Computed values

Calculations on SnGeSeTe (Pmn2_1) with rVV10 yield a lowest ω_opt(Γ) (< 0 if imaginary) of 14.90 1/cm. Calculations on AsSbSeTe2 (C2/m) with r2SCAN+D3(BJ) yield a lowest ω_opt(Γ) (< 0 if imaginary) of 31.54 1/cm. With r2SCAN+D3(BJ), we obtain for CsRbLa2O4 (P-6m2) (+1.5% (0001) biaxial strain) a lowest ω_opt(Γ) (< 0 if imaginary) of 35.66 1/cm, an average electronic part of the relative permittivity of 3.709, a long-wavelength index of refraction (isotropic average) of 1.926 and a birefringence Δn (ne − no) of -0.124. Calculations on TaNbSiC3 (P3m1) with PET-OMat-S (machine-learned potential) yield a lowest ω_opt(Γ) (< 0 if imaginary) of 64.06 1/cm. With r2SCAN+D3(BJ), we obtain for CS14 (R-3m) (pressurized to 6 GPa) a lowest ω_opt(Γ) (< 0 if imaginary) of 36.54 1/cm. Calculations on Ag2CdGeSeTe3 (Cm) (uniaxial strain ε = +2% along [100]) with MACE-MPA-0 (machine-learned potential) yield a lowest ω_opt(Γ) (< 0 if imaginary) of 31.50 1/cm. With MACE-MPA-0 (machine-learned potential), we obtain for RuCo4Ni3 (Pmmm) a lowest ω_opt(Γ) (< 0 if imaginary) of 131.4 1/cm. With r2SCAN, we obtain for L12 Pd3Sn (-1.5% (111) biaxial strain) a lowest ω_opt(Γ) (< 0 if imaginary) of 103.8 1/cm. With r2SCAN, we obtain for MgY2Ni2 (Immm) (pressurized to 1.5 GPa) a lowest ω_opt(Γ) (< 0 if imaginary) of 126.5 1/cm. With r2SCAN, we obtain for Cs4SeTe (R-3m) a lowest ω_opt(Γ) (< 0 if imaginary) of 26.69 1/cm. With PBEsol, we obtain for ZrTiO4 (I41md) (remark: doubtful: two programs disagree under PBEsol) a lowest ω_opt(Γ) (< 0 if imaginary) of 60.61 1/cm. With HSE06, we obtain for RhPt2Pd (P4/mmm) a lowest ω_opt(Γ) (< 0 if imaginary) of 76.02 1/cm.